Simulation summary

compound & symmetry & system & theory & result & lab value \\
\hline
TiSi3O8 & P2/m & +1% biaxial strain in the (001) plane & optB88-vdW & mh* (harmonic average over directions) 1.565 m0; strain energy per atom 2.463 meV/atom; mean biaxial stress (tension positive) 4.459 GPa & - \\
SnBaCl4 & P4/mmm & - & LDA & mh* (harmonic average over directions) 1.162 m0; Voigt–Reuss–Hill shear modulus 13.25 GPa; E_Hill 36.52 GPa; elastic stiffness constant C11 68.20 GPa; elastic stiffness constant C12 44.10 GPa & - \\
AlGa2In3P6 & Pm & - & PBEsol & mh* (harmonic average over directions) 0.212 m0; Voigt–Reuss–Hill shear modulus 40.08 GPa; E_Hill 102.1 GPa; Voigt-Reuss-Hill Poisson ratio ν_VRH 0.274; Vickers hardness (empirical model) 6.053 GPa & - \\
Ga2GeSe & I-42d & - & HSE06 & mh* (harmonic average over directions) 0.149 m0 & - \\
AuAgCs3Cl2Br3 & I4mm & - & HSE06 & mh* (harmonic average over directions) 1.882 m0 & - \\
TiNiSi & F-43m & - & LDA & mh* (harmonic average over directions) 1.175 m0; Voigt–Reuss–Hill shear modulus 105.8 GPa; E_Hill 266.3 GPa; elastic stiffness constant C11 309.9 GPa; elastic stiffness constant C12 120.5 GPa & - \\
hexagonal diamond Si & P6_3/mmc & +0.75% shear strain between [0001] and [1-100] & r2SCAN & mh* (harmonic average over directions) 0.262 m0; strain energy per atom 0.190 meV/atom; shear stress τ 0.402 GPa & unstrained Si (phase not stated): hole mass = 0.16 m_e (lowest hole mass) \\
TiSHCl & R3m & +1.6% biaxial strain in the (0001) plane, other dimensions held & rVV10 & mh* (harmonic average over directions) 1.328 m0; strain energy per atom 5.205 meV/atom; mean biaxial stress (tension positive) 3.345 GPa & - \\
Al2Cu2TeSeS2 & P1 & - & SOGGA & mh* (harmonic average over directions) 0.367 m0; ΔH_mix relative to Cu2Al2SeS3 (C2) and Cu2Al2Te3Se (C2) 20.42 meV/atom & - \\
Ag3PS4 & Pmn21 & +2.25% shear strain between [001] and [010] & PBEsol & mh* (harmonic average over directions) 0.783 m0; strain energy per atom 0.435 meV/atom; shear stress τ 0.297 GPa & - \\
C18H10Cl2O2S2 & P-1 & - & rVV10 & mh* (harmonic average over directions) 5.660 m0 & - \\
Hg2Zn3CdSe6 & P1 & - & r2SCAN & mh* (harmonic average over directions) 0.181 m0; highest phonon frequency at q = 0 for the cell used in the calculation 215.2 cm-1; ΔH_mix relative to HgZn2Se3 (Cc) and HgCd2Se3 (Cc) 5.316 meV/atom & - \\